- NaKNbSe2 (space group P3m1): DFT-PBE volume of the conventional unit cell 134.7 Å³, number of formula units Z 1, volume per atom 26.93 Å³
- monoclinic ordered AgGaS0.5Te1.5 (space group C2): PET-OMAD-S (machine-learned potential) volume of the conventional unit cell 438.5 Å³, number of atoms in the cell 16
- trigonal LaBaNaBr6 (space group P3): DFT-r2SCAN volume of the conventional unit cell (9 atoms) 278.6 Å³
- trigonal Mo4SSeTe6 (space group P3m1): rev-vdW-DF2 volume of the conventional unit cell 284.0 Å³, number of formula units Z 1, volume per atom 23.67 Å³